At the DFT-PBE level, O5VW in I4mm, No. 107 shows a unit-cell volume (Z = 2) of 236.6 Å³.